DFT results

[DFT-r2SCAN] BaAu2Ga6 in P4/mmm: states at Fermi level with spin-orbit coupling = 0.30 per eV per atom
[r2SCAN+rVV10] Y4RuCl4 in C2/c: formation energy = -1.8 eV per atom
[DFT-r2SCAN] YbMnSi in Pnma: elastic constant (C44) = 72.0 GPa, elastic constant (C55) = 47.9 GPa, elastic constant (C66) = 63.8 GPa
[DFT-HSE06] amorphous GeO2, Nb atom occupying a Ge site (NbGe), site-to-site average (remark: this method failed its lab check; a learned potential made the glass): transition level above valence band (+1/0) = 4.47 eV, transition level below conduction band (+1/0) = 0.76 eV, transition level above valence band (+1/-1) = 4.61 eV, transition level below conduction band (+1/-1) = 0.61 eV
[DFT-HSE06] C4H8B8N2 in C2/c: computed band gap = 5.7 eV
[DFT (LDA)] SnGe5Se5Te in P3m1, 1.5 GPa: volume = 22 Å³ per atom
[r2SCAN+U] Na5MnZr2F15 in Cmcm: hole mass (along c) = 7.2 m_e
[PET-OMAD-S+D3(BJ) (machine-learned potential)] ordered Hf0.75Ti0.25SSe in Cm, free-standing 2D crystal, 2L: cleavage energy = 0.7 J/m²